Computed values

Calculations on ordered ReSe1.5Te0.5 (space group P-6m2, #187) with r2SCAN+D3(BJ) (remark: doubtful) yield an E_form of -0.08 eV per atom.

Calculations on the barium bismuth oxide Ba4Bi2O (space group I4/mmm, #139) with r2SCAN+rVV10 yield an E_form of -1.73 eV per atom.